Calculated properties

Compound  Space group  Functional  Result
tetragonal BiPr2O2  I4/mmm, no. 139  SevenNet-0 (machine-learned potential)  unit cell volume 233.2 Å³; number of formula units Z 2
tetragonal Ag4Ca3BaSe2Te2F4  I4mm, no. 107  hybrid DFT (HSE06)  unit cell volume 669.2 Å³; number of formula units Z 2
L12 Pt3V  -  hybrid DFT (HSE06)  unit cell volume 59.45 Å³; number of atoms in the cell 4
chalcopyrite MgSiP2  -  rVV10  unit cell volume 340.6 Å³; number of atoms in the cell 16
monoclinic Mo6W  C2/m, no. 12  PET-OMAD-S (machine-learned potential)  unit cell volume 215.5 Å³; number of formula units Z 2
rock-salt MnO  -  r²SCANh  unit cell volume 86.08 Å³; number of atoms in the cell 8; volume per atom 10.76 Å³
cubic Li3PTe4  I-43m, no. 217  DFT (PBEsol)  unit cell volume 397.0 Å³; number of formula units Z 2
tetragonal ThSiSe  I4/mmm, no. 139  DFT (r2SCAN)  unit cell volume (12 atoms) 284.3 Å³
monoclinic BeCdMg3SeTe4  Cm, no. 8  DFT (r2SCAN)  unit cell volume (Z = 2) 602.4 Å³
orthorhombic Pb2Hg2MgS5  Imm2, no. 44  PET-OMAD-S (machine-learned potential)  unit cell volume 560.9 Å³; number of formula units Z 2
cubic Ga2PbO4  Fd-3m, no. 227  MACE-MPA-0+D3(BJ) (machine-learned potential)  unit cell volume (56 atoms) 722.9 Å³; volume per atom 12.91 Å³
monoclinic Be2LiF5  C2, no. 5  DFT (r2SCAN)  unit cell volume (Z = 2) 172.2 Å³
orthorhombic TiW2NbC4  Cmm2, no. 35  DFT (PBEsol)  unit cell volume 169.4 Å³; number of formula units Z 2; volume per atom 10.59 Å³
monoclinic ZrHfTi2Cr2N6  C2, no. 5  DFT (PBE)  unit cell volume 246.0 Å³; number of formula units Z 2
cubic SnZnOsTi  F-43m, no. 216  DFT (r2SCAN)  unit cell volume (Z = 4) 254.6 Å³
trigonal LiAs5O12  P-31m, no. 162  hybrid DFT (HSE06)  unit cell volume 186.5 Å³; number of formula units Z 1